DFT results

Ca-Eu-Pb compound CaEuPb2 [P4/mmm] / r²SCAN / distance to the convex hull 2 meV per atom / cohesive energy Ec 3.16 eV/atom / Fermi-level density of states 0.41 per eV per atom / unrenormalised electronic heat capacity coefficient 3.84 mJ/(mol K²) / calculated density 8.29 g cm⁻³ / E_form (SOC) -0.710 eV/atom
calcium niobium platinum germanide Ca2NbPt3Ge4 [P-4m2] / r²SCAN / distance to the convex hull 57 meV per atom / cohesive energy Ec 5.07 eV/atom / Fermi-level density of states 0.38 per eV per atom / unrenormalised electronic heat capacity coefficient 9.0 mJ/(mol K²) / calculated density 9.10 g cm⁻³ / E_form (SOC) -0.747 eV/atom
Ba-Rh-Ga compound Ba3Rh4Ga4 [I-43m] / r²SCAN / distance to the convex hull 71 meV per atom / cohesive energy Ec 4.19 eV/atom / Fermi-level density of states 0.77 per eV per atom / unrenormalised electronic heat capacity coefficient 19.8 mJ/(mol K²) / calculated density 7.44 g cm⁻³
cesium plutonium fluoride Cs4PuF10 [I4/m] / r²SCAN / distance to the convex hull 41 meV per atom / cohesive energy Ec 3.99 eV/atom / Fermi-level density of states 0.56 per eV per atom / unrenormalised electronic heat capacity coefficient 19.8 mJ/(mol K²) / calculated density 4.64 g cm⁻³ / E_form (SOC) -3.038 eV/atom
thallium copper protactinium sulfide TlCuPaS4 [P21/m] / r²SCAN / distance to the convex hull 12 meV per atom / cohesive energy Ec 4.55 eV/atom / Fermi-level density of states 0.12 per eV per atom / unrenormalised electronic heat capacity coefficient 1.89 mJ/(mol K²) / calculated density 6.56 g cm⁻³ / E_form (SOC) -1.077 eV/atom
Y6BiAs2P3 [C2/m] / r²SCAN / distance to the convex hull 39 meV per atom / cohesive energy Ec 5.27 eV/atom / Fermi-level density of states 0.10 per eV per atom / unrenormalised electronic heat capacity coefficient 3.0 mJ/(mol K²) / calculated density 5.49 g cm⁻³ / E_form (SOC) -1.691 eV/atom
Zr-Ir-Pd compound Zr6IrPd5 [Immm] / r²SCAN / distance to the convex hull 85 meV per atom / cohesive energy Ec 5.81 eV/atom / Fermi-level density of states 0.93 per eV per atom / unrenormalised electronic heat capacity coefficient 26.2 mJ/(mol K²) / calculated density 9.49 g cm⁻³ / E_form (SOC) -0.658 eV/atom
Th2Ni17-type Be17Ti2 / r²SCAN / distance to the convex hull 0.0 meV per atom / cohesive energy Ec 4.10 eV/atom / Fermi-level density of states 0.17 per eV per atom / unrenormalised electronic heat capacity coefficient 7.8 mJ/(mol K²) / calculated density 2.48 g cm⁻³ [experiment: Be17Ti2 (phase not stated): density 2.429 g/cm³ (X-ray density)]